Crystal & Space group & Method & Result \\
\hline
Hf1 O6 Pb2 Ru1 & #87 & MACE-MPA-0 (machine-learned potential) & volume of the unit cell (20 atoms) 269.7 Å³ \\
Ag1 S2 Sc1 & #166 & r2SCAN & volume of the unit cell (hexagonal axes, 12 atoms) 233.4 Å³ \\
Pd5 Sr4 Zn3 & #187 & r2SCAN & volume of the unit cell (12 atoms) 286.3 Å³ \\
Pt9Si2Sb & P4/mmm & r2SCAN & volume of the unit cell (Z = 1) 183.7 Å³ \\